DFT results

AuSn(0001) (P6$_3$/mmc)/BaMg$_2$P$_2$(0001) (P-3m1) interface, fit 2
functional: r²SCAN+rVV10 with HSE06 band edges
remark: this method failed a lab check: a barrier's change between two metals on one substrate
electron barrier: 0.388 eV
hole barrier: 1.37 eV

ScNi on AlAs(001)
functional: r²SCAN with HSE06 band edges
remark: this method failed its lab check
electron barrier: 0.41 eV
hole barrier: 1.58 eV

S_N at the TiN(111)/GaN(10-10) interface, 3.03×10¹⁴ per cm²
functional: HSE06
remark: a lone dopant may differ; an idealized interface; the same calculation in r2SCAN failed its lab check on Si and Ge
electron barrier: 0.27 eV
hole barrier: 2.93 eV

Pm-3m LaCd(111) on P63mc AlN(11-20)
functional: r²SCAN+rVV10 with HSE06 band edges
remark: this method failed a lab check: a barrier's change between two metals on one substrate
electron barrier: 2.78 eV
hole barrier: 2.86 eV

NbRu(101) (P4/mmm)/AgInSe$_2$(110) (I-42d) interface
functional: r²SCAN+rVV10 with HSE06 band edges
remark: this method failed a lab check: a barrier's change between two metals on one substrate
electron barrier: -0.29 eV
hole barrier: 1.17 eV

Mg_Ga at the Pt(001)/GaAs(001) interface, 1.56×10¹⁴ per cm²
functional: r2SCAN
remark: the Fermi level reaches a band edge; an idealized interface; this method failed its lab check on Si and Ge
electron barrier: 0.93 eV
hole barrier: 0.03 eV

FeCo(110) (Pm-3m)/SiC$_2$N$_4$(110) (Pn-3m) interface
functional: r²SCAN+rVV10 with HSE06 band edges
remark: this method failed a lab check: a barrier's change between two metals on one substrate
electron barrier: 3.08 eV
hole barrier: 2.48 eV

Si(110) contacted by Ta$_5$As$_4$
functional: r²SCAN with HSE06 band edges
remark: this method failed its lab check
electron barrier: 0.83 eV
hole barrier: 0.28 eV

ZnTe(001) contacted by Cd
functional: r²SCAN with HSE06 band edges
remark: this method failed a lab check: a barrier's change between two contacts on one III–V crystal; this method failed a lab check: a barrier's change between two nitrides or other such compounds on Si or Ge
electron barrier: 1.15 eV
hole barrier: 0.81 eV

Ni$_3$S$_2$(10-11) (R32)/ZnAl$_2$O$_4$(100) (Fd-3m) interface
functional: r²SCAN+rVV10 with HSE06 band edges
remark: this method failed a lab check: a barrier's change between two metals on one substrate
electron barrier: 2.28 eV
hole barrier: 3.76 eV

MoNi3 on Ge(110)
functional: r²SCAN with HSE06 band edges
remark: this method failed its lab check
electron barrier: 0.54 eV
hole barrier: 0.11 eV

YPd3 on SiGe(001)
functional: r²SCAN with HSE06 band edges
remark: this method failed its lab check
electron barrier: 0.64 eV
hole barrier: 0.40 eV